DFT results

According to SevenNet-l3i5 (machine-learned potential), rhombohedral Sr₃In₄O₉ (space group R32, No. 155) has a conventional cell volume (hexagonal axes, 48 atoms) of 731.1 Å³. According to PBEsol, rhombohedral Ba₃La₄O₉ (space group R3, No. 146) has a cell volume (hexagonal axes) of 923.9 Å³ and a number of atoms in the cell of 48. At the r2SCAN+D3 level, PdSn2 (space group I41/acd) shows a unit-cell volume (48 atoms) of 1030 Å³. According to HSE06+D3, cubic ZnCr₂Se₄ (space group Fd-3m, No. 227) (remark: D3 may have made this false) has a unit cell volume of 1118 Å³, a number of atoms in the cell of 56 and a volume per atom of 19.97 Å³. At the r²SCAN level, monoclinic KAgO₂ (space group C2/m, No. 12) shows a unit-cell volume of 130.2 Å³ and a number of formula units Z of 2. At the LDA level, Mg2PN3 (space group Cmc21) shows a volume of the unit cell of 256.8 Å³ and a number of formula units Z of 4. At the r2SCAN+rVV10 level, trigonal Cs₄BiZnCl₃ (space group P3m1, No. 156) shows a unit cell volume of 360.1 Å³ and a number of formula units Z of 1. According to r2SCAN+U, 6H-TlNiF₃ has a unit-cell volume of 425.7 Å³ and a number of formula units Z of 6. At the r2SCAN+rVV10 level, orthorhombic BiRhSe (space group Pbca, No. 61) shows a cell volume V of 513.1 Å³, a number of formula units Z of 8 and a volume per atom of 21.38 Å³. At the PBEsol level, monoclinic Ca₃Y₂ScPt₆ (space group C2, No. 5) shows a unit-cell volume of 506.7 Å³ and a number of formula units Z of 2. According to PBEsol, monoclinic silica (SiO₂) (space group C2, No. 5) has a volume of the conventional unit cell (24 atoms) of 417.1 Å³. At the r2SCAN+rVV10 level, tetragonal Mn₅FeAl₂ (space group P-4m2, No. 115) shows a unit-cell volume (Z = 1) of 106.7 Å³.